Simulation summary

1. Suzuki-type Li6MgBr8 in Fm-3m: HSE06 electronic part of the relative permittivity (εel) 3.20, index of refraction 1.79, birefringence 0.000, below-bandgap Fresnel reflectance 0.080, electronic polarizability αe 33.4 Å³ per formula unit
2. infinite-layer SrFeO2 in P4/mmm: HSE06 electronic part of the relative permittivity (εel) 4.76, index of refraction 2.18, birefringence 0.250, below-bandgap Fresnel reflectance 0.138, electronic polarizability αe 7.37 Å³ per formula unit
3. C8H16Au2N8Zn in C2/m: r2SCAN and r2SCAN+rVV10 electronic part of the relative permittivity (εel) 3.28, ionic permittivity 2.19, index of refraction 1.81, birefringence 0.285, below-bandgap Fresnel reflectance 0.083, electronic polarizability αe 36.9 Å³ per formula unit
4. SrZnOTe in P6_3mc: r2SCAN electronic part of the relative permittivity (εel) 5.45, ionic permittivity 5.47, index of refraction 2.33, birefringence 0.306, below-bandgap Fresnel reflectance 0.160, electronic polarizability αe 13.4 Å³ per formula unit
5. Cu2MgSiSeS3 in Cm: r2SCAN electronic part of the relative permittivity (εel) 6.32, ionic permittivity 2.18, index of refraction 2.51, birefringence 0.110, below-bandgap Fresnel reflectance 0.186, electronic polarizability αe 23.6 Å³ per formula unit
6. La5Ta2O12 in C2/m: HSE06 electronic part of the relative permittivity (εel) 4.51, index of refraction 2.12, birefringence 0.429, below-bandgap Fresnel reflectance 0.130, electronic polarizability αe 38.3 Å³ per formula unit
7. cesium uranate (Cs2UO4) in I4/mmm: r2SCAN electronic part of the relative permittivity (εel) 3.80, ionic permittivity 8.15, index of refraction 1.95, birefringence 0.205, below-bandgap Fresnel reflectance 0.104, electronic polarizability αe 16.7 Å³ per formula unit
8. CuSbAsO6 in C2/c: HSE06 electronic part of the relative permittivity (εel) 3.96, index of refraction 1.99, birefringence 0.149, below-bandgap Fresnel reflectance 0.110, electronic polarizability αe 11.6 Å³ per formula unit
9. RbSb4F13 in I4/m: r2SCAN and r2SCAN+rVV10 (remark: has imaginary modes) electronic part of the relative permittivity (εel) 2.65, index of refraction 1.63, birefringence 0.038, below-bandgap Fresnel reflectance 0.057, electronic polarizability αe 24.1 Å³ per formula unit, highest LO frequency of the IR-active modes 607 cm⁻¹
10. Ca6Ge2O in Fm-3m: HSE06 electronic part of the relative permittivity (εel) 13.9, index of refraction 3.73, birefringence 0.000, below-bandgap Fresnel reflectance 0.333, electronic polarizability αe 42.4 Å³ per formula unit
11. CoGa2S4 in I-4: r2SCAN and PBEsol+U electronic part of the relative permittivity (εel) 6.96, ionic permittivity 2.50, index of refraction 2.64, birefringence 0.068, below-bandgap Fresnel reflectance 0.203, electronic polarizability αe 23.0 Å³ per formula unit
12. Sr2GaSbS5 in Cmc2_1: r2SCAN (remark: has imaginary modes) electronic part of the relative permittivity (εel) 6.36, index of refraction 2.52, birefringence 0.284, below-bandgap Fresnel reflectance 0.187, electronic polarizability αe 33.4 Å³ per formula unit, highest LO frequency of the IR-active modes 384 cm⁻¹
13. LaNb3O9 in C2: r2SCAN electronic part of the relative permittivity (εel) 5.26, ionic permittivity 165, index of refraction 2.29, birefringence 0.057, below-bandgap Fresnel reflectance 0.154, electronic polarizability αe 25.9 Å³ per formula unit
14. magnesium tetrachloroaluminate (MgAl2Cl8) in C2/c: r2SCAN and r2SCAN+rVV10 electronic part of the relative permittivity (εel) 2.61, ionic permittivity 1.43, index of refraction 1.61, birefringence 0.042, below-bandgap Fresnel reflectance 0.055, electronic polarizability αe 23.2 Å³ per formula unit
15. HfSnO4 in Cmmm: HSE06 electronic part of the relative permittivity (εel) 3.96, index of refraction 1.99, birefringence 0.120, below-bandgap Fresnel reflectance 0.110, electronic polarizability αe 8.80 Å³ per formula unit
16. Rb6Si10O23 in Amm2: HSE06 electronic part of the relative permittivity (εel) 2.33, index of refraction 1.53, birefringence 0.005, below-bandgap Fresnel reflectance 0.043, electronic polarizability αe 45.0 Å³ per formula unit
17. bismuth(III) sulfate (Bi2(SO4)3) in R-3c: r2SCAN (remark: has imaginary modes) electronic part of the relative permittivity (εel) 2.83, index of refraction 1.68, birefringence 0.033, below-bandgap Fresnel reflectance 0.065, electronic polarizability αe 26.8 Å³ per formula unit, highest LO frequency of the IR-active modes 1247 cm⁻¹
18. Ba4BiAsO in I4mm: HSE06 electronic part of the relative permittivity (εel) 7.88, index of refraction 2.81, birefringence 0.082, below-bandgap Fresnel reflectance 0.225, electronic polarizability αe 40.8 Å³ per formula unit
19. monazite-type neodymium arsenate: HSE06 electronic part of the relative permittivity (εel) 3.41, index of refraction 1.85, birefringence 0.067, below-bandgap Fresnel reflectance 0.089, electronic polarizability αe 8.50 Å³ per formula unit
20. LiLa4AuO8 in Cmmm: r2SCAN electronic part of the relative permittivity (εel) 4.50, ionic permittivity 14.5, index of refraction 2.12, birefringence 0.126, below-bandgap Fresnel reflectance 0.129, electronic polarizability αe 26.6 Å³ per formula unit
21. PrMnGeO5 in P-1: HSE06 electronic part of the relative permittivity (εel) 4.09, index of refraction 2.02, birefringence 0.186, below-bandgap Fresnel reflectance 0.114, electronic polarizability αe 12.2 Å³ per formula unit
22. Ba2SiSe2S2 in P2_1/m: HSE06 electronic part of the relative permittivity (εel) 4.72, index of refraction 2.17, birefringence 0.047, below-bandgap Fresnel reflectance 0.136, electronic polarizability αe 26.2 Å³ per formula unit
23. manganese dicyanamide (MnC4N6) in P4_2/mnm: r2SCAN and HSE06 electronic part of the relative permittivity (εel) 2.58, ionic permittivity 1.86, index of refraction 1.61, birefringence 0.425, below-bandgap Fresnel reflectance 0.054, electronic polarizability αe 15.0 Å³ per formula unit
24. Ba5B4TeO14 in P4/mnc: r2SCAN electronic part of the relative permittivity (εel) 3.24, ionic permittivity 9.88, index of refraction 1.80, birefringence 0.036, below-bandgap Fresnel reflectance 0.082, electronic polarizability αe 35.1 Å³ per formula unit